DFT results

Within DFT-r2SCAN, orthorhombic Ta2NbGe6 [C222, orthorhombic] is found to have a unit cell volume (18 atoms) of 289.3 Å³ and a volume per atom of 16.07 Å³. hexagonal NaAs4O6I [P6/mmm, hexagonal] was studied in optB86b-vdW, where its conventional cell volume (12 atoms) equals 216.5 Å³. tetragonal ScZrRuGa [P4mm, tetragonal] was studied in DFT-r2SCAN, where its cell volume V (Z = 1) equals 71.11 Å³. Within PET-OMat-S (machine-learned potential), Al4NPSbAs [I-4] is found to have a unit cell volume of 317.6 Å³, a number of atoms in the cell of 16 and a volume per atom of 19.85 Å³.